PBE predicts that δ-YH2 (Fm-3m) has a magnetic moment of 0.00 μB/formula unit.
r²SCAN gives Cu8O17Sr8 (No. 12) a magnetic moment of 0.20 μB/formula unit.
PBE predicts that CeCr2NSi2 (No. 123) has a total spin moment of 0.00 μB per formula unit.
r²SCAN+rVV10 predicts that Cs2MnNbSe4 (No. 70) has a magnetic moment of 4.0 μB/formula unit.
r²SCAN predicts that BNU2 (No. 166) has a total spin moment of 0.00 μB per formula unit.
HSE06 predicts that Ir7Mn (No. 139) has a total spin moment per formula unit of 0.00 μB.
rev-vdW-DF2 predicts that cobalt monogermanide (No. 166) has a total spin moment of 0.20 μB per formula unit.
r²SCAN gives HfMnO6Sr2 (No. 87) a magnetic moment of 0.00 μB per formula unit.
HSE06 gives strontium hexagallate (No. 186) a total spin moment per formula unit of 0.00 μB.
r²SCAN predicts that Fe5Ir (Amm2) (remark: doubtful; another spin order may be lower) has a total spin moment of 13.42 μB/formula unit.
r²SCAN predicts that Y3Sc2Ga3O12 (Ia-3d) has a total spin moment per formula unit of 0.00 μB.
r²SCAN predicts that Al2O4V (No. 91) has a net magnetic moment per formula unit of 0.00 μB.
HSE06 gives LaNi7O12 (No. 204) (remark: another spin order may be lower) a total magnetic moment of 7.0 μB/formula unit.
LDA predicts that B3CFe8 (No. 89) (remark: another spin order may be lower) has a net magnetic moment of 14.21 μB per formula unit.
r²SCAN gives B10La2O19Y (No. 5) a total spin moment of 1.00 μB per formula unit.
r²SCAN gives GdO6Ra2Sb (No. 225) a total magnetic moment of 7.0 μB per formula unit.
HSEsol predicts that half-Heusler TiPtGe (F-43m) has a total magnetic moment of 0.00 μB/formula unit.
LDA predicts that full-Heusler MnRh2Si has a magnetic moment of 4.46 μB per formula unit.
r²SCAN+rVV10 gives ScSbO4 (P21212) a net moment of 0.00 μB per formula unit.
r²SCAN+rVV10 predicts that CuNbTe2 (P21/m) has a net magnetic moment of 0.00 μB per formula unit.
PBE gives AuMn2NiSb2 (No. 160) a net magnetic moment per formula unit of 8.97 μB.
r²SCAN gives Bi2F5K3O2 (No. 36) a net moment of 0.00 μB/formula unit.
r²SCAN+U predicts that F6Ge2Mn (No. 15) has a total spin moment of 0.00 μB/formula unit.
HSE06 predicts that NbNiCo4 (F-43m) has a net moment per formula unit of 6.68 μB.